DFT results

According to DFT-r2SCAN, orthorhombic Mg3B2N4 (No. 25) has a volume of the unit cell (9 atoms) of 84.78 Å³.
At the DFT-PBEsol level, Li2WF6 (P-31c) shows a volume of the unit cell of 201.0 Å³, a number of formula units Z of 2 and a volume per atom of 11.17 Å³.
According to DFT-HSE06, orthorhombic Hf2Yb3O7 (No. 36) has a volume of the unit cell (Z = 4) of 654.2 Å³.
At the r2SCAN+D4 level, monoclinic Sn2K2S5 (No. 15) shows a volume of the unit cell of 948.2 Å³, a number of atoms in the cell of 36 and a volume per atom of 26.34 Å³.
According to DFT-r2SCAN, ThGeO4 (I41/amd) has a volume of the unit cell (Z = 4) of 346.3 Å³.
According to BEEF-vdW, tetragonal In3LiAs2S2 (No. 115) has a volume of the unit cell of 213.0 Å³ and a number of formula units Z of 1.
According to PET-MAD-S 1.6 (machine-learned potential), BaPb4S5 (Immm) has a volume of the unit cell of 561.1 Å³ and a number of atoms in the cell of 20.
At the r2SCAN+D4 level, monoclinic PHF2 (No. 8) shows a volume of the unit cell of 120.1 Å³ and a number of atoms in the cell of 8.